{"compound": "Ga₂MgZr", "space_group": "P4/mmm", "method": "r²SCAN", "work of adhesion Wad on Mg(0001) (r2SCAN) [J/m²]": 1.51, "r2SCAN interface energy with Mg(0001) [J/m²]": 0.33, "adhesion-to-cohesion ratio for contact with magnesium (0001) at the r²SCAN level": 1.238}